Computed values

NaAgC2 (P4/mmm), (110) surface, 13.1 Å film | r2SCAN | surface electron affinity: 3.76 eV